crystal, space group, theory, result
intermetallic La2ScAg3, "P4/mmm, no. 123", GGA-PBEsol, unit cell volume (Z = 1) 142.0 Å³
cubic NbC, -, r²SCAN, unit cell volume 90.00 Å³; number of atoms in the cell 8
intermetallic PtAg, "P-3m1, no. 164", EAM (force field), unit cell volume 63.20 Å³; number of formula units Z 2; volume per atom 15.80 Å³
AgTlMnTe2, F222, MACE-MPA-0 (machine-learned potential), volume of the unit cell 590.3 Å³; number of formula units Z 4
Sr2TiSnO6, Fm-3m, SevenNet-l3i5 (machine-learned potential), unit cell volume (Z = 4) 522.8 Å³
intermetallic Sc5Ga2Bi2, "Cmce, no. 64", r²SCAN+rVV10, cell volume 817.9 Å³; number of atoms in the cell 36
ordered NiGe0.5Si0.5, "P21/m, no. 11", GGA-PBE, unit-cell volume 104.0 Å³; number of atoms in the cell 8
Zr4ScC4O, "I4/mmm, no. 139", r²SCAN, unit cell volume 255.4 Å³; number of atoms in the cell 20